crystal  space group  theory  magnetic moment [μB/formula unit]
B2CaCo3  P6/mmm  PBE  0.00